Calculated properties

Crystal & Symmetry & System & Method & Remark & Result \\
\hline
Zr5PdBi3 & P63/mcm & - & DFT-r2SCAN & - & plasma frequency 2.87 eV; rms Fermi velocity 3.31 ×10⁵ m/s; resistivity times mean free path 22.1 ×10⁻¹⁶ Ω m²; lowest plasma frequency 1.89 eV; highest plasma frequency 4.18 eV; resistivity times mean free path along best axis 10.8 ×10⁻¹⁶ Ω m² \\
orthorhombic SrAg10In2 & Fmmm, #69 & - & DFT-r2SCAN & - & mean interband ε2 from 800 to 2500 nm 56 \\
Pd2SnTe3 & P-3m1 & - & DFT-HSE06 & - & computed band gap 0.00 eV \\
In3AsTeSe2 & Cm & electrons & HSE06+SOC & - & Seebeck coefficient at 600 K (doping 1e+18 per cm³) -319 μV/K; Seebeck coefficient at 600 K (doping 1e+19 per cm³) -145 μV/K; Seebeck coefficient at 600 K (doping 1e+20 per cm³) -55 μV/K \\
amorphous Zn49Ga26W14Sn11 oxide & - & - & r²SCAN+rVV10 & a learned potential made the glass & density 6.024 g/cm³; Young's modulus 94.3 GPa; mean coordination of the cations 4.70; mean bond length 1.953 Å; formation energy -1.86 eV/atom \\
orthorhombic Zr6RhZn5 & Immm, #71 & - & DFT-r2SCAN & - & states at the Fermi level 0.60 per eV per atom \\
hexagonal PrErH2Cl4 & P-6m2, #187 & vacant praseodymium site, in equilibrium with the host's decomposition products & r²SCAN+rVV10 with HSE06 band edges & further charges may be stable & formation energy with Fermi level in mid gap 4.96 eV \\
tetragonal ScCo2Ge2 & I4/mmm, #139 & - & DFT-r2SCAN & - & states at the Fermi level per eV per atom of its element (Sc 3d) 0.58; states at the Fermi level per eV per atom of its element (Co 3d) 0.51; states at the Fermi level per eV per atom of its element (Ge 4s) 0.017; states at the Fermi level per eV per atom of its element (Ge 4p) 0.14 \\
Ba2Mg2P3 & C2/m & electrons & HSE06+SOC & - & Seebeck coefficient at 600 K (doping 1e+18 per cm³) -595 μV/K; Seebeck coefficient at 600 K (doping 1e+19 per cm³) -397 μV/K; Seebeck coefficient at 600 K (doping 1e+20 per cm³) -200 μV/K; Seebeck coefficient at 600 K (doping 1e+21 per cm³) -36 μV/K \\
film of tetragonal Sn(110) on rhombohedral HgIn(01-12) & - & - & r²SCAN+rVV10 & - & work of separation 0.968 J/m²; shortest distance across 2.90 Å; contact potential 0.439 eV \\
orthorhombic MgZn2S3 & Imm2, #44 & - & DFT-r2SCAN & - & powder d 5.05 pm/V; largest d with pump and harmonic polarised alike 7.21 pm/V; Miller ratio 0.092 pm/V \\
SrMg3Cu & P21/m & - & DFT-r2SCAN & - & reflectance (450 nm) 71 %; reflectance (550 nm) 74 %; reflectance (633 nm) 76 %; reflectance (650 nm) 76 % \\